Simulation summary

| Compound | Symmetry | Functional | Remark | Result |
|---|---|---|---|---|
| Mg₃B₇O₁₃F | R3c | r2SCAN | signs depend on the cell's orientation | piezoelectric polarisation per unit strain, e15 -0.09 C m⁻²; piezoelectric polarisation per unit strain, e22 0.20 C m⁻²; piezoelectric polarisation per unit strain, e31 0.06 C m⁻²; piezoelectric polarisation per unit strain, e33 0.52 C m⁻² |
| elemental sulfur (S) | P2₁/c | mBEEF | - | computed direct gap E_g,dir 3.044 eV |